- NaPtF6 [R-3]: DFT-r2SCAN number of 5d electrons per platinum atom in filled states 7.0, occupied Pt 5d band centre relative to EF -4.43 eV, number of 2p electrons per fluorine atom in filled states 5.5, occupied F 2p band centre relative to EF -3.15 eV
- monoclinic bismuth chromite: r2SCAN+U number of 2p electrons per oxygen atom in filled states 5.0, oxygen 2p band centre (filled states only, valence band top at zero) -3.44 eV